Computed values

PBE predicts that cubic Ti3InO (space group Pm-3m) has a conventional cell volume (Z = 1) of 74.60 Å³ and a volume per atom of 14.92 Å³.